| Formula | Space group | System | Functional | Result |
|---|---|---|---|---|
| GaB2N2P | No. 119 | at 9 GPa | PET-OMat-S (machine-learned potential) | κl,avg (300 K) 62.21 W/(m K); in-plane (⊥ c) lattice thermal conductivity at 300 K 72.59 W/(m K); mean κ_lat of the monoisotopic crystal at T = 300 K 66.15 W/(m K) |
| TiGeO4 | Cmmm | - | r²SCAN | κl,avg (300 K) 23.42 W/(m K); mean κ_lat of the monoisotopic crystal at T = 300 K 23.87 W/(m K) |
| Sc3InN4 | C2/m | - | PET-MAD-S 1.6 (machine-learned potential) | κl,avg (300 K) 13.78 W/(m K); mean κ_lat of the monoisotopic crystal at T = 300 K 13.79 W/(m K) |
| SiSSe | No. 65 | at 4 GPa | PET-MAD-S 1.6+D3(BJ) (machine-learned potential) | κl,avg (300 K) 12.38 W/(m K); mean κ_lat of the monoisotopic crystal at T = 300 K 13.18 W/(m K) |
| Mg4SSe3 | No. 221 | at 3 GPa | PET-OMAD-S (machine-learned potential) | κl,avg (300 K) 12.17 W/(m K); mean κ_lat of the monoisotopic crystal at T = 300 K 12.52 W/(m K) |